r2SCAN meta-GGA run on CeGa₂ [P6/mmm] finished: d_NN(Ga–Ga) = 2.46 Å, first-neighbor distance r(Ce–Ga) = 3.28 Å